Calculated properties

Q: What does GGA-PBE give for Rb3BO3 (Cmcm)?
A: The net magnetization is 0.00 μ_B/atom.

Q: What does PET-OMAD-S (machine-learned potential) give for Hf2ZrC2N (I4mm) (remark: without LO-TO splitting)?
A: The highest-frequency Γ mode without LO–TO splitting is 615 1/cm.

Task: estimate the MACE-MPA-0 (machine-learned potential) result for MoWCGe (P3m1, #156).
Answer: isotropic shear modulus μ (Hill approximation) 77.40 GPa, E_Hill 207.6 GPa, elastic stiffness c11 319.2 GPa, elastic stiffness c12 150.3 GPa, elastic stiffness c13 165.5 GPa and elastic stiffness c33 362.3 GPa

Task: estimate the r²SCAN result for InYBa2Se5 (Cmc2_1, #36) (+3% biaxial strain parallel to (001)).
Answer: hole effective mass (harmonic mean over directions) 0.593 mₑ, strain-induced change in total energy 9.841 meV atom⁻¹ and average in-plane stress (tensile positive) 1.730 GPa

Task: estimate the r²SCAN+rVV10 result for LiLaBiSb (Cmcm).
Answer: net magnetization 0.00 μ_B/atom

Task: estimate the LDA result for Fe4CoPd (Pm) (remark: doubtful: it includes the strain energy of another functional's geometry).
Answer: formation energy 0.10 eV per atom

Task: estimate the GGA-PBEsol result for the (010) face of AlIn2As3 (Imm2, #44) (6.3 Å slab).
Answer: surface EA 4.63 eV

Q: What does GGA-PBEsol give for LiKSe (P4/nmm, #129) (-0.75% biaxial strain parallel to (110))?
A: The strain-induced change in total energy is 0.717 meV atom⁻¹ and the average in-plane stress (tensile positive) is -0.458 GPa.

Task: estimate the GGA-PBEsol result for InSnTe (P3m1) (wavelength: 300, thickness: 10).
Answer: lowest plasma energy Ep over electric-field directions 6.66 eV, optical reflectance for 300 nm light 65 %, localized surface plasmon resonance quality factor −ε1/ε2 at 300 nm 1.43, color coordinate L* 90, a* value 3 and b* value 2

Q: What does HSE06 give for CsIBr2 (R-3m)?
A: The calculated minimum direct band gap is 3.04 eV.

Q: What does PET-OMAD-S (machine-learned potential) give for Al2AsSb (P3m1, #156)?
A: The elastic stiffness c44 is 25.73 GPa.

Q: What does GGA-PBE give for TiZrVN3 (I4mm, #107)?
A: The volume per atom is 10.4 A^3/atom.

Task: estimate the r²SCAN result for Ba4RbB3N6 (Im-3m, #229).
Answer: volume per atom 19.3 A^3/atom

Task: estimate the HSE06 with spin-orbit coupling result for Pb4Na3KO6 (R3, #146).
Answer: uniaxial spin fraction at the CB edge (HSE06) 46 %, CBM spin splitting (HSE06) 143 meV, HSE06 band-gap energy (SOC included) 2.11 eV, proportion of spin along one axis at the top of the valence band (HSE06 functional) 33 %, HSE06 spin-splitting energy ΔE at the VBM 14 meV and Rashba parameter at the conduction band minimum (HSE06) 1.09 eV Å

Q: What does r²SCAN+rVV10 give for Pt3Ge (R-3c, #167) (spin-unpolarized)?
A: The volumetric mass density is 18.07 g/cc, the E_coh per atom is 5.91 eV per atom and the N(EF) is 0.21 per eV per atom.

Q: What does HSE06 give for TiRbF5 (Pmmn, #59)?
A: The calculated minimum direct band gap is 6.27 eV.